With PET-OMAD, anharmonic (SCPH), on a structure that the potential relaxed and DFT didn't, we obtain for KSr3Hf2Nb2O12 (P-4m2) (temperature: 300) a lowest static phonon frequency in the supercell at 300 K (SCPH, machine-learned potential) of -37 cm-1, a lowest static phonon frequency among unit-cell-doubling modes at 300 K from SCPH using a machine-learning interatomic potential of -36 cm-1, a SCPH anharmonicity parameter σ at T = 300 K with quantum nuclear motion, using a machine-learning interatomic potential of 0.27, a lowest temperature of dynamical stability from SCPH with an MLIP of 580 K and a lattice anharmonicity σ at 300 K (SCPH with a machine-learned force field, zero-point effects omitted) of 0.28.